CuSnSbSe3 (001) surface [P21/m, monoclinic], slab thickness = 8.7 Å by DFT (PBEsol) → surface ionization energy 4.58 eV
Mo3Sb2O12 (010) surface [Pbcn, orthorhombic] by DFT (r2SCAN) → surface ionization energy 8.30 eV
SrLa2SnO6 (001) surface [P21/c, monoclinic], slab thickness = 6.0 Å by DFT (r2SCAN) → surface ionization energy 5.49 eV
Bi4Ge3O12 (110) surface [I-43d, cubic], terminated by O over a half-occupied layer of Bi, O and Ge, from the bulk band edges by DFT (r2SCAN) → surface ionization energy 6.82 eV
RbNaO (100) surface [P4/nmm, tetragonal], terminated by RbNaO over RbNaO, from the bulk band edges by DFT (r2SCAN) → surface ionization energy 2.72 eV
BaSrTi2O6 (100) surface [P4/mmm, tetragonal], terminated by Ti2O4 over BaSrO2, from the bulk band edges by DFT (r2SCAN) → surface ionization energy 6.85 eV
BeH2 [I-42d], (110) surface, 11.1 Å film by hybrid DFT (HSE06) → surface ionization energy 8.45 eV
Zn2SnSiN4 (110) surface [Pmn21, orthorhombic], slab thickness = 8.4 Å by r²SCAN+D3(BJ)-ATM → surface ionization energy 4.83 eV
NbV3O10 (102) surface [P-4m2, tetragonal], terminated by 2 O (out of NbO3) over V (out of VO), O, VO (out of VO3) and 2 O, from the bulk band edges by r²SCAN+rVV10 → surface ionization energy 7.41 eV
Sn2Zr3Se8 [C2/m], (110) surface, 20.0 Å film by r²SCAN-L → surface ionization energy 5.27 eV
BaCaSi (001) surface [Pnma, orthorhombic], terminated by Ba over Si, from the bulk band edges by DFT (r2SCAN) → surface ionization energy 2.15 eV
Rb2Nb6VCl18 (10-11) surface [R-3, rhombohedral], terminated by Cl over 2 Cl, from the bulk band edges by r²SCAN+U → surface ionization energy 5.15 eV